DFT results

Q: What does r²SCAN give for strontium yttrium niobate [P2_1/c]?
A: The Frohlich binding (hole) is 616 meV and the Frohlich binding (electron) is 199 meV.

Task: estimate the r²SCAN result for Ga3AlSb4 [P-43m].
Answer: Frohlich binding (hole) 2 meV and Frohlich binding (electron) 1 meV